DFT results

* orthorhombic CuGaSSe in I2_12_12_1: MACE-MPA-0 (machine-learned potential) unit cell volume 334.3 Å³, number of atoms in the cell 16
* TaNbMoWAs8 in Cm: r²SCAN unit cell volume 421.7 Å³, number of formula units Z 2
* rhombohedral intermetallic V3W2 in R-3m: PET-OMAD-S (machine-learned potential) unit cell volume (hexagonal axes) 210.4 Å³, number of formula units Z 3
* Mg2Ni20GeB6 in Fm-3m: r²SCAN unit cell volume 1143 Å³, number of formula units Z 4
* monoclinic molybdenum silver silicide (MoAgSi2) in P2_1/m: r²SCAN unit cell volume 119.0 Å³, number of atoms in the cell 8
* cubic niobium iridium silicide (NbIrSi) in F-43m: PET-MAD-S 1.6 (machine-learned potential) unit cell volume (12 atoms) 209.3 Å³
* Co4SSe3 in Pmn21: PET-OMat-S (machine-learned potential) unit cell volume (16 atoms) 254.4 Å³, volume per atom 15.90 Å³
* Ca3N2 in I4/mmm: r²SCAN unit cell volume 188.5 Å³, number of atoms in the cell 10